[DFT (r2SCAN)] GaPtRh3 (#15): number of electrons in occupied 4p states per Ga atom = 2.2, mean energy of the filled gallium 4p states measured from the Fermi level = -4.27 eV
[r2SCAN+rVV10] C6H6CdCl2N4 (#14): number of electrons in occupied 1s states per H atom = 0.6, centroid of the occupied H 1s PDOS (E_VBM = 0) = -7.40 eV, number of electrons in occupied 3p states per Cl atom = 5.7, centroid of the occupied Cl 3p PDOS (E_VBM = 0) = -2.01 eV